monoclinic CaScH<sub>5</sub> (space group C2/c), (111) surface
functional: r²SCAN
surface electron affinity at the semilocal level: 3.64 eV
surface IE (semilocal DFT): 5.10 eV

orthorhombic Cd<sub>4</sub>(NO<sub>3</sub>)F<sub>7</sub> (space group Pcca), (010) surface
functional: r2SCAN+rVV10
surface electron affinity at the semilocal level: 6.47 eV
surface IE (semilocal DFT): 8.52 eV

monoclinic Sr<sub>4</sub>LaO(BO<sub>3</sub>)<sub>3</sub> (space group Cm), (010) surface
functional: r²SCAN
remark: from the mean of two faces 0.4 eV apart; a learned potential puts a cut that couldn't be used 0.28 J/m² lower
surface electron affinity at the semilocal level: 0.77 eV
surface IE (semilocal DFT): 5.39 eV